DFT results

| Crystal | Space group | Theory | Remark | Pugh's ductility index (B/G) | Longitudinal elastic wave velocity (v_l) [km/s] | Sound velocity v_T (shear mode) [km/s] | Mean sound velocity v_m [km/s] | T_D [K] | Theoretical minimum κ_L [W/mK] |
|---|---|---|---|---|---|---|---|---|---|
| rhombohedral ordered Mg0.5Cd0.5Se | No. 160 | r2SCAN+rVV10 | - | 3.34 | 4.02 | 1.86 | 2.10 | 208 | 0.48 |
| orthorhombic Pd-Ag-Au compound Pd3Ag2Au3 | No. 71 | r²SCAN | metallic, and in good metals electrons carry most of the heat | 3.39 | 3.84 | 1.77 | 1.99 | 234 | 0.64 |
| orthorhombic Nd2TeO6 | No. 19 | r²SCAN | - | 2.25 | 5.60 | 2.96 | 3.31 | 404 | 1.1 |
| Y2Ni3RuGe4 | P-4m2 | r²SCAN | metallic, and in good metals electrons carry most of the heat | 2.03 | 5.52 | 3.01 | 3.36 | 396 | 1.0 |
| monoclinic Pu(SeO3)2 | No. 14 | r²SCAN | - | 1.68 | 3.63 | 2.09 | 2.32 | 283 | 0.73 |
| orthorhombic Ba-Ni-Ga compound BaNiGa3 | No. 63 | r²SCAN | metallic, and in good metals electrons carry most of the heat | 2.00 | 3.91 | 2.14 | 2.39 | 258 | 0.60 |
| orthorhombic ordered Sr0.5Ca0.5Ge2 | No. 71 | r²SCAN | metallic, and in good metals electrons carry most of the heat | 1.98 | 4.15 | 2.28 | 2.54 | 260 | 0.57 |
| tetragonal AlMoO(PO4)2 | No. 130 | r2SCAN+U | - | 0.94 | 4.97 | 3.29 | 3.60 | 456 | 1.2 |
| Fe2TiO5 | C2/c | r2SCAN+U | - | 2.31 | 8.26 | 4.33 | 4.84 | 658 | 2.0 |
| orthorhombic La-In-Bi compound La2InBi5 | No. 65 | r2SCAN+rVV10 | metallic, and in good metals electrons carry most of the heat | 4.04 | 2.77 | 1.19 | 1.35 | 129 | 0.30 |
| tetragonal V-Mo-Ir compound V4Mo3Ir | No. 123 | r²SCAN | metallic, and in good metals electrons carry most of the heat | 2.39 | 6.28 | 3.26 | 3.65 | 449 | 1.2 |
| monoclinic hafnium nickel copper phosphide Hf4NiCuP2 | No. 6 | r²SCAN | metallic, and in good metals electrons carry most of the heat | 1.65 | 5.18 | 3.00 | 3.33 | 391 | 0.97 |
| tetragonal Fe-Pt-Ag compound FePt4Ag | No. 123 | r²SCAN | metallic, and in good metals electrons carry most of the heat | 3.16 | 4.19 | 1.98 | 2.23 | 268 | 0.74 |
| monoclinic rhodium titanium sulfide Rh2TiS4 | No. 12 | r²SCAN | - | 1.78 | 5.83 | 3.31 | 3.68 | 426 | 1.0 |
| tetragonal Sc-Ti-Pd compound ScTi3Pd12 | No. 123 | r²SCAN | metallic, and in good metals electrons carry most of the heat | 2.03 | 5.53 | 3.01 | 3.36 | 406 | 1.1 |
| orthorhombic Y-Ni-Pt compound Y2Ni2Pt | No. 71 | r²SCAN | metallic, and in good metals electrons carry most of the heat | 4.72 | 4.16 | 1.69 | 1.92 | 217 | 0.61 |